DFT results

| Compound | Space group | Functional | Result |
|---|---|---|---|
| CsAg2InBr6 | R3 | r²SCAN+rVV10 | cell volume V (hexagonal axes) 924.9 Å³; number of atoms in the cell 30 |
| Ni | Fm-3m | DFT (LDA) | unit cell volume (4 atoms) 40.32 Å³; volume per atom 10.08 Å³ |
| MgScGaS4 | Pnma | DFT (r2SCAN) | cell volume (28 atoms) 583.5 Å³; volume per atom 20.84 Å³ |
| SrYO(BO3) | Pnma | DFT (r2SCAN) | conventional cell volume (Z = 4) 383.3 Å³ |
| BaSr2MgSi2O8 | P-3m1 | SevenNet-l3i5 (machine-learned potential) | cell volume V (Z = 1) 189.9 Å³; volume per atom 13.56 Å³ |
| BaSr2GaO | P4/mmm | SOGGA | volume of the conventional unit cell (Z = 1) 137.0 Å³ |
| zinc bisulfate | P21/c | DFT (r2SCAN) | cell volume V 290.2 Å³; number of formula units Z 2 |
| InScAl3Sb5 | Imm2 | PET-OMat-S (machine-learned potential) | volume of the unit cell (Z = 2) 652.0 Å³; volume per atom 32.60 Å³ |
| Hg3MgSeTe3 | Pmm2 | hybrid DFT (HSE06) | unit cell volume 267.5 Å³; number of atoms in the cell 8 |
| MgHg2ZnTe4 | P-4m2 | hybrid DFT (HSE06) | cell volume V 266.1 Å³; number of formula units Z 1 |
| BaEuMg2Ag2 | Pmn21 | DFT (PBE) | conventional cell volume 345.4 Å³; number of formula units Z 2 |
| PtSeS | R3m | r²SCAN+rVV10 | unit-cell volume (hexagonal axes) 190.4 Å³; number of formula units Z 3 |
| LaNi4Ag | F-43m | OFR2 | unit cell volume 346.0 Å³; number of formula units Z 4 |
| K2PtH4 | I4/mmm | optB88-vdW | cell volume 250.0 Å³; number of atoms in the cell 14 |
| LuCo2As2 | I4/mmm | DFT (r2SCAN) | cell volume 152.2 Å³; number of atoms in the cell 10 |
| Zr2CoPtCu2Al2 | P-4m2 | DFT (PBEsol) | unit cell volume (Z = 1) 119.0 Å³; volume per atom 14.87 Å³ |
| K2Li4UO6 | P-3m1 | GAM | unit-cell volume (Z = 1) 186.9 Å³ |
| Ba5Zn4In | P4/mmm | DFT (r2SCAN) | cell volume 348.4 Å³; number of atoms in the cell 10 |
| BaCa2V2O8 | R-3m | DFT (r2SCAN) | unit cell volume (hexagonal axes) 527.7 Å³; number of atoms in the cell 39; volume per atom 13.53 Å³ |
| NiAs-type vanadium monophosphide | P63/mmc | PET-OMAD-S (machine-learned potential) | unit cell volume 51.46 Å³; number of formula units Z 2 |
| Rh2MgIn | P4/mmm | DFT (PBEsol) | unit cell volume (Z = 1) 61.71 Å³; volume per atom 15.43 Å³ |
| rock-salt CaSe | Fm-3m | optB88-vdW | unit-cell volume (8 atoms) 209.0 Å³; volume per atom 26.12 Å³ |
| Ti2PdPtGe2 | P-4m2 | PET-OMat-S (machine-learned potential) | unit cell volume (6 atoms) 106.6 Å³ |
| K3SbTe3 | R3m | B3PW91 | unit-cell volume (hexagonal axes, Z = 3) 881.2 Å³ |